With rigid-ion Morse (force field), we obtain for rutile SnO2 (ε_biax = +3% in the (001) plane, all other strains zero) a strain energy of 30.12 meV per atom and a mean in-plane normal stress in the tension-positive convention of 12.39 GPa.
With PBE+D3(BJ), we obtain for tetragonal GeO2 (+1.5% biaxial strain parallel to (001)) a strain energy of 4.176 meV per atom and a mean in-plane normal stress in the tension-positive convention of 4.427 GPa.
Calculations on graphite (C) (space group P6_3/mmc, no. 194) (+1.2% biaxial strain parallel to (0001)) with GFN1-xTB (tight binding) yield a strain energy of 11.14 meV per atom and a mean in-plane normal stress in the tension-positive convention of 16.90 GPa.
With PBE+rVV10L, we obtain for InBPSb (space group R3m) (-1.5% biaxial strain in the (0001) plane) a strain energy of 5.229 meV per atom and a mean in-plane normal stress in the tension-positive convention of -2.548 GPa.
Calculations on 2H-SiC (+1.6% biaxial strain parallel to (11-20)) with MEAM (force field) yield a strain energy of 8.405 meV per atom and a mean in-plane normal stress in the tension-positive convention of 7.942 GPa.
Calculations on D022 Al3Ti (space group I4/mmm, no. 139) (uniaxial strain ε = +2% along [110]) with EAM (force field) (remark: doubtful: it relaxed to a cell whose proportions differ from the given one's by over 8%) yield a strain energy of 2.714 meV per atom and a tension-positive uniaxial stress of 2.462 GPa.
With GFN1-xTB (tight binding), we obtain for AlGaP2 (space group P3m1, no. 156) (+1% biaxial strain parallel to (0001)) a strain energy of 2.111 meV per atom and a mean in-plane normal stress in the tension-positive convention of 1.515 GPa.
Calculations on GaInSb2 (space group P3m1, no. 156) ([11-20]–[1-100] shear strain: +4.5%) with PET-MAD-S 1.6 (machine-learned potential) yield a strain energy of 4.966 meV per atom and a tangential stress of 1.097 GPa.
Calculations on AlNb2C MAX phase (uniaxial strain ε = +2.4% along [0001]) with PET-OMAD-S (machine-learned potential) yield a strain energy of 5.817 meV per atom and a tension-positive uniaxial stress of 5.373 GPa.
Calculations on Rb (space group Im-3m) (+1.6% biaxial strain in the (001) plane) with SevenNet-0 (machine-learned potential) (remark: doubtful: the cell may not be fully relaxed) yield a strain energy of 0.000 meV per atom and a mean in-plane normal stress in the tension-positive convention of 0.000 GPa.
Calculations on low quartz (SiO2) (ε_biax = +2% in the (0001) plane, all other strains zero) with DFT-PBEsol yield a strain energy of 1.615 meV per atom and a mean in-plane normal stress in the tension-positive convention of 1.355 GPa.
With EAM (force field), we obtain for CsCl-type PdMg (space group Pm-3m, no. 221) (+1% biaxial strain parallel to (001)) a strain energy of -0.269 meV per atom and a mean in-plane normal stress in the tension-positive convention of -0.217 GPa.